Computed values

1. Sc2CoP in Amm2: DFT-r2SCAN states at the Fermi level 0.44 per eV per atom
2. Ru2FeGa in Fm-3m: DFT-r2SCAN states at the Fermi level 0.65 per eV per atom
3. Y3NbFe8 in R3m: DFT-r2SCAN states at the Fermi level 0.29 per eV per atom
4. Fr2In3 in I4/mmm: DFT-r2SCAN states at the Fermi level 0.064 per eV per atom
5. Gd3CuAl3Ge2 in P-62m: DFT-r2SCAN states at the Fermi level 0.39 per eV per atom
6. Ba2BiS3 in Immm: r²SCAN+rVV10 states at the Fermi level 0.087 per eV per atom
7. LaCoIrGe2 in I-4m2: DFT-r2SCAN states at the Fermi level 0.54 per eV per atom
8. Sr2IrZn in Amm2: DFT-r2SCAN states at the Fermi level 0.43 per eV per atom
9. Yb(NH2)2 in I41/amd: DFT-r2SCAN states at the Fermi level 0.40 per eV per atom
10. SrPd4CuSn2 in R-3m: DFT-r2SCAN states at the Fermi level 0.46 per eV per atom
11. Nb2V3Mn in P63/mmc: DFT-r2SCAN states at the Fermi level 0.51 per eV per atom
12. HfTiCSe in P63mc: DFT-r2SCAN states at the Fermi level 0.24 per eV per atom
13. ordered YTe0.75S0.25 in R-3m: r²SCAN+rVV10 states at the Fermi level 0.39 per eV per atom
14. Sc3Sn2 in P4/mbm: DFT-r2SCAN states at the Fermi level 0.96 per eV per atom
15. ordered Hf0.5Zr0.5C in P4/mmm: DFT-r2SCAN states at the Fermi level 0.12 per eV per atom
16. CaAgGe in Imm2: DFT-r2SCAN states at the Fermi level 0.30 per eV per atom